First-principles data

Q: What does r²SCAN+U give for Mn3Ti3Te2O16 (Cm)?
A: The effective density of valence states at 300 K is 3.4e+20 per cm³, the distance to the next valence band of its spin is 0.43 eV and the distance to the valence top of the other spin is 1.16 eV.

Task: estimate the r²SCAN+U+rVV10 result for TlCaVCl6 (P312).
Answer: effective density of valence states at 300 K 6.4e+19 per cm³, distance to the next valence band of its spin 0.14 eV and distance to the valence top of the other spin 0.29 eV

Q: What does r²SCAN+U give for La2NiGaO6 (P21/c)?
A: The effective density of valence states at 300 K is 1.8e+19 per cm³, the distance to the next valence band of its spin is 0.79 eV and the distance to the valence top of the other spin is 0.82 eV.

Task: estimate the DFT (r2SCAN) result for CePrO2Te (I4mm).
Answer: effective density of valence states at 300 K 1.3e+21 per cm³, distance to the next valence band of its spin 1.28 eV and distance to the valence top of the other spin 1.35 eV